First-principles data

At the r2SCAN+U+rVV10 and HSE06 level, triclinic MnC6O6N2H6S2F6 (P-1, no. 2) shows a strongest infrared line of 1194 cm-1, a strongest infrared line's intensity of 1988 km/mol, a total infrared intensity of 7496 km/mol and a highest polar longitudinal frequency of 3148 cm-1.
According to r2SCAN+U and HSE06, BaCoRuO$_{6}$ (P312) has a strongest infrared line of 637 cm-1, a strongest infrared line's intensity of 3305 km/mol, a total infrared intensity of 6536 km/mol and a highest polar longitudinal frequency of 706 cm-1.